Calculated properties

Q: What does r2SCAN+U give for KLiMnO2 [C2/m]?
A: The electrons per atom (filled shells, K 3p) is 5.9, the band centre from the valence band top (filled shells, K 3p) is -13.71 eV, the electrons per atom (filled shells, Mn 3d) is 5.2, the band centre from the valence band top (filled shells, Mn 3d) is -2.34 eV, the electrons per atom (filled shells, O 2p) is 5.3 and the band centre from the valence band top (filled shells, O 2p) is -2.61 eV.

Task: estimate the r²SCAN result for ScAu2Zn2Ga [P-3m1, No. 164].
Answer: electrons per atom (filled shells, Ga 4s) 1.5, band centre from the Fermi level (filled shells, Ga 4s) -6.46 eV, electrons per atom (filled shells, Ga 4p) 2.9 and band centre from the Fermi level (filled shells, Ga 4p) -3.54 eV

Q: What does r²SCAN give for SrRu2Sn2B [P4/mmm, No. 123]?
A: The electrons per atom (filled shells, Ru 4d) is 7.5, the band centre from the Fermi level (filled shells, Ru 4d) is -2.98 eV, the electrons per atom (filled shells, Sn 5s) is 1.4, the band centre from the Fermi level (filled shells, Sn 5s) is -8.33 eV, the electrons per atom (filled shells, Sn 5p) is 2.8 and the band centre from the Fermi level (filled shells, Sn 5p) is -3.43 eV.

Task: estimate the r²SCAN result for Y8Zn2In [C2/m, No. 12].
Answer: electrons per atom (filled shells, Y 4d) 2.2, band centre from the Fermi level (filled shells, Y 4d) -1.17 eV, electrons per atom (filled shells, Zn 3d) 9.9, band centre from the Fermi level (filled shells, Zn 3d) -7.12 eV, electrons per atom (filled shells, In 5s) 1.2 and band centre from the Fermi level (filled shells, In 5s) -5.61 eV

Q: What does r²SCAN give for Sr2LaF7 [R3m, No. 160]?
A: The electrons per atom (filled shells, La 5d) is 0.9, the band centre from the valence band top (filled shells, La 5d) is -2.84 eV, the electrons per atom (filled shells, La 4f) is 0.2, the band centre from the valence band top (filled shells, La 4f) is -2.13 eV, the electrons per atom (filled shells, F 2p) is 5.7 and the band centre from the valence band top (filled shells, F 2p) is -1.86 eV.

Task: estimate the r²SCAN result for Sc3CrMn8 [P1, No. 1].
Answer: electrons per atom (filled shells, Sc 3d) 2.0, band centre from the Fermi level (filled shells, Sc 3d) -1.55 eV, electrons per atom (filled shells, Cr 3d) 5.0, band centre from the Fermi level (filled shells, Cr 3d) -1.90 eV, electrons per atom (filled shells, Mn 3d) 5.6 and band centre from the Fermi level (filled shells, Mn 3d) -3.18 eV

Q: What does r²SCAN give for WB4 (tungsten tetraboride) [P6_3/mmc, No. 194]?
A: The electrons per atom (filled shells, W 5d) is 4.9, the band centre from the Fermi level (filled shells, W 5d) is -3.75 eV, the electrons per atom (filled shells, B 2p) is 2.4 and the band centre from the Fermi level (filled shells, B 2p) is -6.11 eV.

Q: What does r²SCAN give for Ti4CrC5 [R-3m, No. 166]?
A: The electrons per atom (filled shells, Ti 3d) is 2.7, the electrons per atom (filled shells, Cr 3d) is 4.9, the band centre from the Fermi level (filled shells, Cr 3d) is -3.01 eV, the electrons per atom (filled shells, C 2p) is 3.3 and the band centre from the Fermi level (filled shells, C 2p) is -3.42 eV.

Task: estimate the r²SCAN result for YNbGe [P4/nmm, No. 129].
Answer: electrons per atom (filled shells, Ge 4p) 3.1 and band centre from the Fermi level (filled shells, Ge 4p) -2.54 eV

Q: What does r²SCAN give for SrTh(PO4)2 [C2]?
A: The electrons per atom (filled shells, Th 6d) is 1.3, the band centre from the valence band top (filled shells, Th 6d) is -3.77 eV, the electrons per atom (filled shells, Th 5f) is 0.6, the band centre from the valence band top (filled shells, Th 5f) is -2.35 eV, the electrons per atom (filled shells, P 3p) is 1.0 and the band centre from the valence band top (filled shells, P 3p) is -4.75 eV.

Task: estimate the r²SCAN result for ScCoPdAl [F-43m, No. 216].
Answer: electrons per atom (filled shells, Al 3p) 2.6 and band centre from the Fermi level (filled shells, Al 3p) -2.98 eV

Task: estimate the r²SCAN result for Zr5Ge3Si [P6_3/mcm, No. 193].
Answer: electrons per atom (filled shells, Zr 4d) 3.1, band centre from the Fermi level (filled shells, Zr 4d) -1.95 eV, electrons per atom (filled shells, Ge 4s) 1.4, band centre from the Fermi level (filled shells, Ge 4s) -8.69 eV, electrons per atom (filled shells, Ge 4p) 3.0 and band centre from the Fermi level (filled shells, Ge 4p) -2.64 eV

Task: estimate the r2SCAN+rVV10 result for FrYZnPo3 [Cmcm, No. 63].
Answer: electrons per atom (filled shells, Y 4d) 1.9, band centre from the valence band top (filled shells, Y 4d) -2.46 eV, electrons per atom (filled shells, Zn 3d) 10, band centre from the valence band top (filled shells, Zn 3d) -7.15 eV, electrons per atom (filled shells, Po 6p) 4.8 and band centre from the valence band top (filled shells, Po 6p) -2.00 eV

Task: estimate the r²SCAN result for La2AgS4 [P21/c].
Answer: electrons per atom (filled shells, Ag 4d) 9.8, band centre from the valence band top (filled shells, Ag 4d) -3.53 eV, electrons per atom (filled shells, La 5d) 1.8, electrons per atom (filled shells, La 4f) 0.2, band centre from the valence band top (filled shells, La 4f) -1.48 eV and electrons per atom (filled shells, S 3p) 4.7

Q: What does r²SCAN give for Sc4InC2S [P-6m2, No. 187]?
A: The electrons per atom (filled shells, C 2p) is 3.5, the band centre from the Fermi level (filled shells, C 2p) is -1.91 eV, the electrons per atom (filled shells, S 3p) is 4.8 and the band centre from the Fermi level (filled shells, S 3p) is -3.99 eV.

Q: What does r²SCAN give for NaBiPd2F8 [I422, No. 97]?
A: The electrons per atom (filled shells, Bi 6s) is 1.9, the band centre from the valence band top (filled shells, Bi 6s) is -8.84 eV, the electrons per atom (filled shells, Bi 6p) is 0.9, the band centre from the valence band top (filled shells, Bi 6p) is -5.88 eV, the electrons per atom (filled shells, Pd 4d) is 8.4 and the band centre from the valence band top (filled shells, Pd 4d) is -1.33 eV.